First-principles data

formula & symmetry & method & result \\
\hline
zinc(II) oxide & F-43m, no. 216 & DFT-PBE & unit cell volume (Z = 4) 98.53 Å³ \\
BaCa2(O2)3 & C2/c, no. 15 & DFT-r2SCAN & unit cell volume 502.6 Å³; number of atoms in the cell 36 \\
Au4Al7Ga & P-43m, no. 215 & SevenNet-l3i5 (machine-learned potential) & unit cell volume 224.5 Å³; number of formula units Z 1 \\
HfSi3C4 & R3m, no. 160 & DFT-HSE06 & unit cell volume (hexagonal axes) 279.2 Å³; number of atoms in the cell 24 \\
CrAu5 & Pmmm, no. 47 & DFT-HSE06 & unit cell volume 103.9 Å³; number of formula units Z 1; volume per atom 17.31 Å³ \\
Ba2CaCu2CdO6 & P4/mmm & DFT-r2SCAN & unit cell volume 191.8 Å³; number of formula units Z 1 \\
TlGaTeSe & Ama2, no. 40 & MACE-MPA-0 (machine-learned potential) & unit cell volume (32 atoms) 979.6 Å³ \\
Sc2TaNbN4O2 & Amm2 & DFT-PBE & unit cell volume 330.9 Å³; number of atoms in the cell 20 \\
Sc3Ni2Zn & P4/mmm, no. 123 & DFT-r2SCAN & unit cell volume (Z = 1) 99.16 Å³; volume per atom 16.53 Å³ \\
ZrHfNiSi3 & Amm2, no. 38 & DFT-r2SCAN & unit cell volume 194.8 Å³; number of formula units Z 2; volume per atom 16.23 Å³ \\
Ti2N2S & P-3m1 & DFT (LDA) & unit cell volume 57.79 Å³; number of atoms in the cell 5 \\
HfTiPdCu & P4mm, no. 99 & DFT-PBEsol & unit cell volume (Z = 1) 62.88 Å³ \\
ThSiO4 & I41/amd & DFT-PBEsol & unit cell volume (24 atoms) 321.0 Å³; volume per atom 13.37 Å³ \\
Nd5Cu5O13 & P2/m, no. 10 & DFT-r2SCAN & unit cell volume 269.3 Å³; number of atoms in the cell 23 \\
ZnSiN2 & R3m & DFT-PBEsol & unit cell volume (hexagonal axes) 125.5 Å³; number of formula units Z 3; volume per atom 10.46 Å³ \\
Cd3Zn2S5 & I-4m2, no. 119 & LAK & unit cell volume 479.0 Å³; number of atoms in the cell 20 \\
Cd7In2Te10 & C2, no. 5 & r2SCAN+rVV10 & unit cell volume (Z = 4) 2647 Å³; volume per atom 34.83 Å³ \\
K2PdBr4 & P4/mmm & RPBE & unit cell volume 278.1 Å³; number of formula units Z 1 \\
La3LuAg4O4 & I4mm & r2SCAN+D3(BJ) & unit cell volume (Z = 2) 478.6 Å³ \\
Cd2CoBr6 & P-31m, no. 162 & r2SCAN+rVV10 & unit cell volume 246.7 Å³; number of atoms in the cell 9 \\
zinc aluminate spinel & Fd-3m, no. 227 & mBEEF & unit cell volume (Z = 8) 530.3 Å³ \\
Bi2Pt2AuTe4 & C2/m & r2SCAN+D4 & unit cell volume (18 atoms) 472.9 Å³ \\
orthorhombic ZnGeN2 & Pna21 & DFT-PBEsol & unit cell volume 181.0 Å³; number of formula units Z 4 \\
Cd(NO3)(OH) & P2_1/c, no. 14 & DFT-r2SCAN & unit cell volume (28 atoms) 313.3 Å³ \\
Sc14ZrIn & Amm2, no. 38 & DFT-r2SCAN & unit cell volume 782.4 Å³; number of formula units Z 2 \\
D019 WIr3 & - & DFT-r2SCAN & unit cell volume (8 atoms) 115.4 Å³ \\
MgZnSe2 & I-42d & PET-OMAD-S (machine-learned potential) & unit cell volume (16 atoms) 387.6 Å³ \\
CoSnO3 & R-3 & DFT-PBE & unit cell volume (hexagonal axes) 351.3 Å³; number of atoms in the cell 30 \\
Rb2NpS2Cl2 & I4/mmm, no. 139 & r2SCAN+rVV10 & unit cell volume (14 atoms) 452.9 Å³ \\
scheelite-type calcium selenate & - & PET-OMat-S+D3(BJ) (machine-learned potential) & unit cell volume (Z = 4) 301.8 Å³; volume per atom 12.57 Å³ \\
BaPdAs2 & Cmcm, no. 63 & DFT-r2SCAN & unit cell volume (16 atoms) 377.9 Å³ \\
L12 TaIr3 & - & DFT-r2SCAN & unit cell volume 59.24 Å³; number of atoms in the cell 4; volume per atom 14.81 Å³ \\